formula & space group & case & theory & result \\
\hline
BiRuO4 & Pc & at 300 K & DFT-r2SCAN & lattice thermal conductivity 2.4 W/(m K); isotopically pure lattice thermal conductivity 2.4 W/(m K); lattice thermal conductivity in 100 nm grains 2.0 W/(m K); lattice thermal diffusivity 0.92 mm²/s; isochoric heat capacity 2.63 MJ/(m³ K); heat capacity weighted anharmonic linewidth percent of frequency 3.2 \\
Cs$_2$Ge$_2$S$_5$ & C2/c, #15 & - & r²SCAN+rVV10 & band centre from the valence band top (filled shells, S 3p) -1.80 eV \\
ordered CdTe$_{0.25}$Se$_{0.75}$ & R3m, #160 & conduction electrons & HSE06 with spin–orbit coupling & highest power factor over relaxation time (300 K) 1.3 ×10¹⁰ W/(m K² s); highest power factor over relaxation time (600 K) 3.5 ×10¹⁰ W/(m K² s); highest power factor over relaxation time (900 K) 6.3 ×10¹⁰ W/(m K² s) \\
RbAgPS$_3$ & C2/m, #12 & - & DFT-r2SCAN & formation energy -0.71 eV per atom \\